Computed values

1. VPt₃ (space group P6₃/mmc, no. 194): PBEsol+DMFT electronic specific heat coefficient Cel/T 23.144 mJ/(mol K²)